Simulation summary

the study of adsorption in HSE06+D4 (starting from r2SCAN's structures) predicts that the (210) surface of ScPtGa (Pnma) has an adsorption energy E_ads of CO calculated using HSE06 with the D4 dispersion correction of -1.36 eV.